Simulation summary

Compound	Space group	Case	Theory	Remark	Result
Y3Si5ON9	Pbcm	-	DFT-r2SCAN	-	maximum polar LO phonon wavenumber 1198 1/cm
ZnCuRbS<sub>2</sub>	Cmme	-	AM05	-	formation energy -0.7 eV per atom
InYS<sub>3</sub>	Ama2	-	r2SCAN+rVV10	-	4d orbital population per Y atom (occupied states) 1.7; 5s orbital population per In atom (occupied states) 0.9; normalized first moment of the occupied In 5s projected density of states about the VBM -6.03 eV; 5p orbital population per In atom (occupied states) 1.5; 3p orbital population per S atom (occupied states) 4.7; normalized first moment of the occupied S 3p projected density of states about the VBM -1.77 eV
RhPd3Pt8	P1	-	DFT-r2SCAN	-	electric field gradient V<sub>zz</sub> at Rh 0.61 ×10²¹ V/m²
TiBa<sub>2</sub>Se<sub>3</sub>S	Immm	-	r2SCAN+rVV10	-	plasma frequency ω<sub>p</sub> 0.38 eV; r.m.s. Fermi speed 2.33 ×10⁵ m/s; resistivity–mean free path product (ρλ) 893 ×10⁻¹⁶ Ω m²; lowest plasma frequency ω<sub>p</sub> 0.05 eV; Drude plasma energy (maximum over directions) 0.49 eV; ρλ product along the best axis 580 ×10⁻¹⁶ Ω m²
amorphous La<sub>2</sub>Hf<sub>2</sub>O<sub>7</sub>	-	Pb<sub>Hf</sub> center	DFT-HSE06	this method failed its lab check; a learned potential made the glass; the carrier often lies away from the defect	standard deviation of the (+1/0) charge transition level above the VBM across sites 0.23 eV
MnP<sub>2</sub>O<sub>7</sub>	P2<sub>1</sub>	-	DFT-HSE06	-	calculated minimum direct energy gap 3.31 eV
monoclinic lanthanum scandium borate	C2/c	300 K	DFT-r2SCAN	-	single-grain lattice thermal conductivity κ<sub>l</sub> (a axis, 100 nm grain) 2.7 W/m-K; b-axis lattice thermal conductivity of a single 100 nm grain 3.2 W/m-K; phonon thermal conductivity in the c direction inside one 100 nm grain 2.1 W/m-K
ZnAl2VO6	C2/c	-	r2SCAN+U	-	3d orbital population per Zn atom (occupied states) 9.9; normalized first moment of the occupied Zn 3d projected density of states about the VBM -5.54 eV; 3p orbital population per Al atom (occupied states) 0.7; normalized first moment of the occupied Al 3p projected density of states about the VBM -5.03 eV; 3d orbital population per V atom (occupied states) 2.9; normalized first moment of the occupied V 3d projected density of states about the VBM -3.67 eV
octalithium stannate	R-3	-	DFT-HSE06	-	calculated bandgap 5.9 eV
Pr<sub>3</sub>GeO<sub>9</sub>P	P2<sub>1</sub>/c	-	DFT-r2SCAN	-	m<sub>e</sub>* at 15° from [101] 0.85 m₀; m<sub>e</sub>* along b 0.96 m₀; m<sub>e</sub>* at 6° from [10−1] 1.3 m₀
K2PuCl4F2	C2/m	-	r2SCAN+rVV10	-	volume 24 Å³/atom